- Sn3S5Se (Cm): PET-MAD-S 1.6+D3(BJ) (machine-learned potential) volume of the conventional unit cell 421.8 Å³, number of formula units Z 2
- Rh3Zn (Pmmm): SevenNet-0 (machine-learned potential) unit cell volume 57.03 Å³, number of atoms in the cell 4
- C5H5FIN (P21/m): r2SCAN+D3(BJ) conventional cell volume (Z = 2) 352.0 Å³, volume per atom 13.54 Å³
- tetragonal YC2 (I4/mmm): N12 cell volume V (6 atoms) 80.32 Å³, volume per atom 13.39 Å³